Calculated properties

RbLiBaCaH6 in R3 was studied in r²SCAN, where its unit cell volume (hexagonal axes) equals 468.3 Å³ and its number of formula units Z equals 3.
Within r²SCAN+rVV10, YMgCl4 in P-3m1 is found to have a volume of the unit cell (Z = 2) of 284.6 Å³ and a volume per atom of 23.72 Å³.
L10 PdZn in P4/mmm was studied in r²SCAN+rVV10, where its unit cell volume equals 27.48 Å³ and its number of formula units Z equals 1.
Within HSE06, Cu₁₆Cd₇MnSi₈S₃₂ in #8 is found to have a cell volume (128 atoms) of 2484 Å³.
Nb5Mo in Cmmm was studied in r²SCAN-L, where its volume of the conventional unit cell (Z = 2) equals 212.2 Å³.
Within MACE-MPA-0 (machine-learned potential), AgZn in #166 is found to have a cell volume (hexagonal axes, 6 atoms) of 98.56 Å³.
Within r²SCAN, ordered AlP₀.₂₅As₀.₇₅ in #38 is found to have a unit cell volume (16 atoms) of 355.9 Å³ and a volume per atom of 22.24 Å³.
Within PBE, Sr2ScBiO6 in P4/mmm is found to have a unit cell volume of 146.6 Å³ and a number of atoms in the cell of 10.
Within r²SCAN+rVV10, La4PtCu2Pd in Pmm2 is found to have a volume of the conventional unit cell (Z = 1) of 199.6 Å³.
Within PET-MAD-S 1.6 (machine-learned potential), Ti₅Ru in #123 is found to have a unit-cell volume (6 atoms) of 99.22 Å³.
Within PBEsol, ThSi2 in Fm-3m is found to have a cell volume of 303.5 Å³ and a number of atoms in the cell of 12.
Within PBEsol+D3, InGaPSb in Pm is found to have a cell volume of 215.6 Å³ and a number of formula units Z of 2.
Ba2InPO6 in P4/mmm was studied in PET-OMat-S (machine-learned potential), where its unit cell volume equals 138.0 Å³ and its number of formula units Z equals 1.
Within r²SCAN, CsKrF3 in Cmmm is found to have a cell volume V of 222.8 Å³ and a number of formula units Z of 2.
ZrMnGe in #189 was studied in r²SCAN, where its conventional cell volume equals 154.5 Å³ and its number of atoms in the cell equals 9.
Within HISS, NbMnFeSn in #216 is found to have a unit cell volume (16 atoms) of 222.1 Å³ and a volume per atom of 13.88 Å³.